Computed values

Nb₅Sb₄ (space group #87)
functional: r²SCAN
bulk resistivity at room temperature: 53.0 μΩ-cm

Pd₂AgRb₃F₉ (space group #164)
functional: r²SCAN
maximum spin moment within an atomic sphere: 1.06 μB

Fm-3m GeTe(100) on I4/m Ga2Te5(121)
functional: r2SCAN+rVV10 with HSE06 band edges
VBO (film relative to the substrate): 0.71 eV
CBO (film relative to the substrate): -0.51 eV

Rh₅Ni₄ (space group #139)
functional: r2SCAN + spin-orbit coupling
m_orb(Ni) for M ∥ c: 0.050 μB
m_orb(Ni) for M ∥ a: 0.055 μB

Rh₄La₂Ge₃P (space group #115)
functional: r²SCAN
remark: metallic, and in good metals electrons carry most of the heat
K/μ: 2.52
longitudinal elastic wave velocity (v_l): 5.04 km/s
transverse sound velocity: 2.57 km/s
average sound velocity: 2.88 km/s
Debye temperature θ_D: 325 K
glass limit of κ_lat: 0.82 W/mK

YSrNO (space group #123), on the lattice of CaYNO
functional: BLYP
calculated direct gap E_g,dir: 0.440 eV

TaPd9In2 (space group I4/mmm)
functional: MACE-MPA-0 (machine-learned potential)
heat of formation: -0.49 eV per atom

Zr₂HfSc (space group #62)
functional: r²SCAN
heat of formation: -0.02 eV per atom

SrMgZnGa2 (space group I-4m2), at 4 GPa
functional: r²SCAN
atomic volume: 20.5 Å3/atom

PdCo₆Mg₄As₆ (space group #229)
functional: r2SCAN+rVV10
K_0: 124 GPa

Zr₆C₂O₃N (space group #12)
functional: r²SCAN
spectral reflectance R(λ) at 450 nm: 61 %
spectral reflectance R(λ) at 550 nm: 69 %
spectral reflectance R(λ) at 633 nm: 72 %
spectral reflectance R(λ) at 650 nm: 73 %

VW2N3 (space group Cm)
functional: PBEsol
lowest zone-center optical phonon frequency (negative if imaginary): 154.7 cm-1
e-ph coupling constant: 0.661
electronic mean free path at room temperature: 4.703 nm

RuBi₂CaO₆ (space group #5)
functional: r²SCAN
K_0: 59 GPa

Nb₂Ti₂BaO₆ (101) (space group #123)
functional: r²SCAN
surface energy: 1.56 J/m^2

Al₃Mn₃V₂ (space group #71)
functional: r²SCAN
V_zz(V): 1.21 ×10²¹ V/m²
V-site field-gradient asymmetry parameter: 0.89
magnitude of C_Q(V): 1.52 MHz
max. NQR freq. (V): 0.298 MHz

amorphous As₀.₃₆S₀.₃₆Ge₀.₂₈
functional: r2SCAN+rVV10
remark: a learned potential made the glass
ε_∞: 9.03
ε(0): 12.7

Rh₃Ca₂P₂ (space group #12)
functional: r²SCAN
shear modulus μ: 40.1 GPa
Young modulus: 104 GPa
Poisson's ratio (μ): 0.29
density: 6.12 g/cm^3
bulk modulus B: 82.6 GPa
A_U: 0.42

SnCr₂Ag₂S₆ (space group #12), at 600 K
functional: r²SCAN
lattice heat conductivity: 2.5 W/mK
κ_L (isotopically pure): 2.5 W/mK
κ_lat (grain size 100 nm): 1.9 W/mK
thermal diffusivity of the lattice: 1.4 mm²/s
isochoric volumetric heat capacity: 1.80 MJ/(m³ K)
anharmonic phonon line width in % of frequency (heat-capacity-weighted average): 6.7

ZnPtPdNi (space group #119)
functional: r²SCAN
DOS(E_F): 0.74 per eV per atom

CuIn0.233Sc0.767O2 (space group R-3m), random alloy
functional: r²SCAN
heat of formation: -2.29 eV per atom

Sr2Ir2SnSi (space group P4mm)
functional: r²SCAN
cell length a: 4.303 Å
lattice parameter c: 7.773 Å
density: 8.152 g/cm^3
avg. NN distance r_NN: 2.722 Å
Sn–neighbour distance averaged over the 4 closest atoms: 2.683 Å

VAlO₄ (space group #2), aluminum vacancy, site 2i at 0.46 0.38 0.71
functional: r2SCAN with HSE06 band edges
remark: further charges may be stable
emission FWHM at room temperature for electron capture in charge state -2: 0.68 eV

OsGd₂ (space group #164)
functional: r2SCAN+rVV10
atomic volume: 28.1 Å3/atom

MnCsS₂ (space group #12)
functional: HSE06
calculated band gap: 1.23 eV

BaAsF (space group #63)
functional: r2SCAN + spin-orbit coupling
remark: The undoped crystal's own electrons and holes change the coefficient by 10 μV/K or more up to 10²⁰ per cm³ at 300 K, up to 10²¹ at 600 K and up to 10²¹ at 900 K, and the second set's often at heavier doping and lower temperature too. Those values, of which some even have their sign reversed, hang on the overlap, and on giving electrons and holes the same relaxation time. r2SCAN can close a real gap. HSE06 gives these bands no gap
intrinsic carrier density at room temperature: 1.4e+21 cm⁻³
intrinsic carrier density at 600 K: 1.4e+21 cm⁻³
intrinsic carrier density at 900 K: 1.4e+21 cm⁻³

Pd₉Fe₂Hf (space group #164)
functional: WC
remark: not the ground state
average DOS within approximately ±0.4 eV of the Fermi level: 0.864 states/eV per atom
spin polarization near E_F: -37.09 %
highest spin moment of any atom: 3.397 μB

MgCu₄O₅ (space group #15)
functional: r²SCAN
K_0: 114 GPa

SnCaSb (space group #129)
functional: r2SCAN+rVV10
free-carrier plasma frequency: 4.03 eV
root-mean-square Fermi velocity: 8.34 ×10⁵ m/s
product of resistivity and mean free path: 27.6 ×10⁻¹⁶ Ω m²
smallest intraband plasma frequency: 2.20 eV
largest intraband plasma frequency: 4.68 eV
resistivity × MFP along the best axis: 21.8 ×10⁻¹⁶ Ω m²

Fe6ZnGe (space group P4/mmm)
functional: LDA
heat of formation: -0.05 eV per atom

Sn₆ON₇ (space group #160)
functional: r²SCAN
density: 7.21 g/cm^3
decomposition energy (negative if stable): 157 meV per atom
cohesive energy: 4.02 eV per atom
total density of states (TDOS) at E_F: 0.11 per eV per atom

IrBa₃TlO₆ (space group #167)
functional: r²SCAN
V_zz(Tl): -21.0 ×10²¹ V/m²
Tl-site field-gradient asymmetry parameter: 0.00
V_zz(Ba): 10.1 ×10²¹ V/m²
Ba-site field-gradient asymmetry parameter: 0.73
magnitude of C_Q(Ba): 57.6 MHz
max. NQR freq. (Ba): 31.3 MHz

AlAuY (space group #187)
functional: r²SCAN
partial DOS of Y 4d states at E_F per eV and Y atom: 0.60
partial DOS of Au 5d states at E_F per eV and Au atom: 0.054
partial DOS of Al 3p states at E_F per eV and Al atom: 0.22